Calculated properties

crystal; space group; functional; unit cell volume [Å³]; number of formula units Z
CaWS4; I41/a; HSE; 590.9; 4